r²SCAN+DMFT at 600 K with a fixed double counting run on trigonal Fe2Rh (P-3m1, No. 164), double counting: fixed, bands: r2scan, kelvin: 600 finished: magnetic-ion contribution to the states at the poorer edge of the DMFT gap (0 if there is no gap or a wide band sets it) = 0.00 %, mean long-time local moment on iron in dynamical mean-field theory = 2.44 μB
r²SCAN+DMFT at 600 K with a fixed double counting run on hexagonal Sc2GaVN2 (P63/mmc, No. 194), double counting: fixed, bands: r2scan, kelvin: 600 finished: magnetic-ion contribution to the states at the poorer edge of the DMFT gap (0 if there is no gap or a wide band sets it) = 0.00 %